Computed values

When Ba2AgWO6 in C2/m is calculated with r2SCAN and HSE06, the low-frequency dielectric constant is 30.6.
We ran r²SCAN on Y3Ti3Rh9Si2 in P-62m, #189 and found that its V/N is 16.2 Å^3/atom.
We ran r2SCAN+SOC on Rb3CrF6 in Fm-3m, #225 and found that its orbital moment per Cr atom (M ∥ a) is -0.026 μB.
When C14H16MgN2O12 in P-1, #2 is calculated with r2SCAN+rVV10 shifted to the HSE06 gap, the refractive index extrapolated to infinite wavelength is 1.73, the optical permittivity ε_opt is 3.00, the refractive index at 589 nm is 1.78, the long-wavelength refractive-index anisotropy is 0.281, the refractive-index anisotropy at 589 nm is 0.325 and the constringence is 20.